Within r2SCAN+rVV10, KRb2OBr (P4/mmm) is found to have a bromine electric field gradient (V_zz) of -1.47 ×10²¹ V/m², an asymmetry parameter of the electric field gradient at Br of 0.00, an abs(C_Q) for Br of 11.0 MHz and a highest Br NQR frequency of 5.48 MHz.